* trigonal rubidium gadolinium yttrium sulfide Rb2GdYS4 in P-3m1, trigonal: r2SCAN+rVV10 avg. Bader vol. (Rb) 27.4 Å³, avg. Bader vol. (Gd) 16.8 Å³, avg. Bader vol. (Y) 14.7 Å³, avg. Bader vol. (S) 32.9 Å³
* triclinic gallium chromium sulfide Ga2CrS4 in P-1, triclinic: r2SCAN+rVV10 avg. Bader vol. (Ga) 12.7 Å³, avg. Bader vol. (Cr) 10.8 Å³, avg. Bader vol. (S) 26.1 Å³
* rhombohedral Ra2SrPoO6 in R-3, rhombohedral: r2SCAN avg. Bader vol. (Ra) 27.7 Å³, avg. Bader vol. (Sr) 15.4 Å³, avg. Bader vol. (Po) 11.4 Å³, avg. Bader vol. (O) 15.3 Å³
* orthorhombic yttrium bismuth telluride Y3BiTe2 in Immm, orthorhombic: r2SCAN+rVV10 avg. Bader vol. (Y) 17.3 Å³, avg. Bader vol. (Bi) 43.5 Å³, avg. Bader vol. (Te) 41.2 Å³